| Compound | Symmetry | Theory | Result |
|---|---|---|---|
| TaBiO3Se | P2_1/m | DFT (r2SCAN) | volume of the conventional unit cell (Z = 2) 227.8 Å³ |
| Bi2NiPdLa2 | P-6m2 | AM05 | conventional cell volume (Z = 1) 149.6 Å³ |
| Gd2Ba3P4S16 | Pbcn | optB88-vdW | cell volume V 2511 Å³; number of atoms in the cell 100; volume per atom 25.11 Å³ |
| CoNiCu2 | Imm2 | DFT-PBEsol | unit cell volume 87.50 Å³; number of atoms in the cell 8 |
| SnSb2Se3S | Pnma | r²SCAN+rVV10 | volume of the conventional unit cell (Z = 4) 716.8 Å³; volume per atom 25.60 Å³ |
| In4Al3P2Sb5 | R3m | hybrid DFT (HSE06) | unit-cell volume (hexagonal axes, Z = 3) 1251 Å³ |
| VO2 | Cmcm | DFT-PBEsol | unit cell volume (Z = 8) 277.2 Å³ |
| S | P3_221 | r²SCAN+D3(BJ) | volume of the conventional unit cell 214.5 Å³; number of atoms in the cell 9 |
| alpha-Cs3Sb2Cl9 | P321 | MS2 | volume of the unit cell 479.5 Å³; number of formula units Z 1 |
| hcp Y | - | DFT (r2SCAN) | cell volume V (2 atoms) 67.01 Å³ |
| NiAl | R-3m | DFT-PBEsol | volume of the conventional unit cell (hexagonal axes) 73.11 Å³; number of formula units Z 3 |
| 8H-ZnS | P6_3mc | LAK | volume of the conventional unit cell 325.4 Å³; number of atoms in the cell 16 |
| KHBr2 | I4/mcm | hybrid DFT (HSE06) | conventional cell volume (Z = 4) 462.0 Å³ |
| HfSc6MgO12 | C2 | SevenNet-l3i5 (machine-learned potential) | unit cell volume (Z = 2) 569.9 Å³ |
| Co3Mg2Si | R-3m | DFT-PBEsol | cell volume V (hexagonal axes, 18 atoms) 229.7 Å³; volume per atom 12.76 Å³ |
| NbNaO2 | P6_3/mmc | r²SCAN+rVV10 | unit-cell volume (8 atoms) 86.32 Å³ |